First-principles data

Task: estimate the revPBE result for ScAl3 (Pm-3m) (on the lattice of RhAl3) (remark: doubtful).
Answer: average Fermi velocity 8.657 10⁵ m/s

Task: estimate the PBE result for magnesium silicide (Fm3̄m) (+3% [001] uniaxial strain, lateral dimensions fixed).
Answer: E_strain 6.742 meV/atom and uniaxial normal stress (compression negative) 3.283 GPa

Q: What does SevenNet-0 (machine-learned potential) give for rock-salt strontium sulfide (Fm3̄m) ((001) in-plane biaxial strain of +0.75%)?
A: The E_strain is 1.064 meV/atom and the average in-plane normal stress (+ tensile, − compressive) is 0.799 GPa.

Task: estimate the PBEsol result for CoCuAl2 (Fm-3m).
Answer: cell volume per atom 12.0 Å^3/atom

Q: What does r2SCAN+rVV10 give for cesium telluride (Pnma)?
A: The Fröhlich electron–LO-phonon coupling constant α for the conduction band is 2.45, the Eb of the large electron polaron is 29.5 meV, the mean LO-phonon energy ELO is 12 meV and the total (electronic + ionic) dielectric constant used for polaron modeling is 8.8.

Task: estimate the r2SCAN result for Ta₂RuPdSn₂ (P4̄m2).
Answer: crystal density 11.31 g cm⁻³, decomposition energy (negative if stable) 56 meV/atom and cohesive energy 5.77 eV atom⁻¹

Task: estimate the r2SCAN result for Cu₂Co₉O₁₁ (P1̄).
Answer: crystal density 6.57 g cm⁻³, decomposition energy (negative if stable) 192 meV/atom and cohesive energy 4.71 eV atom⁻¹

Q: What does HSE06 give for Ba₄Cu₃FeO₈ (P4₂/mmc)?
A: The calculated lowest direct bandgap is 2.78 eV.

Q: What does r2SCAN give for AgCrF₅ (C2/c)?
A: The crystal density is 4.57 g cm⁻³, the decomposition energy (negative if stable) is 1 meV/atom and the cohesive energy is 3.88 eV atom⁻¹.

Q: What does r2SCAN give for Be₇SiN₆ (Cm)?
A: The electronic contribution to the dielectric constant is 4.40, the wavenumber of the softest optical phonon is 158 1/cm, the frequency of the highest optical mode at the Γ point (LO–TO splitting included) is 1129 1/cm and the width of the negative-permittivity region between 770 and 1250 cm⁻¹ is 125 1/cm.

Task: estimate the PBEsol result for gallium oxide (P3₁21).
Answer: static dielectric constant ε0 10.7
When Ga2O3 (β, C2/m) is measured, the static permittivity is 9.57.

Q: What does HSE06 give for CsZn₂AlTe₄ (C222)?
A: The calculated VBM–CBM gap is 1.84 eV.